MoNaKO4 [Pnma, #62] by r²SCAN -> unit cell volume 510.7 Å³, number of formula units Z 4, volume per atom 18.24 Å³
AuMgSr2 [P4/mmm, #123] by r²SCAN -> unit cell volume 127.7 Å³, number of formula units Z 1
La4Bi2O9 [P1] by HSE06 -> unit cell volume 298.5 Å³, number of atoms in the cell 15, volume per atom 19.90 Å³
V2NbTaO10 [P4, #75] by SevenNet-l3i5 (machine-learned potential) -> unit cell volume 195.4 Å³, number of formula units Z 1